## BaS4Sr3 (P4/mmm)
PBEsol results
conventional cell volume: 224.6 Å³
number of formula units Z: 1

## Pd2SnZr (P63/mmc)
r2SCAN+rVV10 results
unit cell volume: 146.9 Å³
number of atoms in the cell: 8
volume per atom: 18.36 Å³

## K2AlF5 (P4/mmm)
SG4 results
volume of the unit cell (8 atoms): 132.3 Å³
volume per atom: 16.53 Å³

## Au3Cd (Pm-3m)
r²SCAN results
conventional cell volume: 72.15 Å³
number of formula units Z: 1

## LaLuMg2 (Fm-3m)
SOGGA results
volume of the conventional unit cell (Z = 4): 435.5 Å³

## BiGaPt2Zr2 (I-42d)
r2SCAN+rVV10 results
unit-cell volume (Z = 4): 507.2 Å³

## Al3Cu2PtZr3 (P-62m)
MS2 results
conventional cell volume: 151.0 Å³
number of atoms in the cell: 9

## AsGa3P2 (P3m1)
PET-OMat-S (machine-learned potential) results
unit cell volume: 130.8 Å³
number of atoms in the cell: 6
volume per atom: 21.80 Å³

## La2O6SrZr (R3)
SevenNet-l3i5 (machine-learned potential) results
conventional cell volume (hexagonal axes): 493.6 Å³
number of atoms in the cell: 30
volume per atom: 16.45 Å³

## Ga2GeN4Zn (I-42m)
HSE06 results
unit cell volume: 181.6 Å³
number of atoms in the cell: 16

## BeB2S4 (I-4)
PBEsol results
unit cell volume: 192.9 Å³
number of formula units Z: 2

## BaCuO2 (I41/amd)
r2SCAN+U results
unit cell volume (Z = 8): 529.3 Å³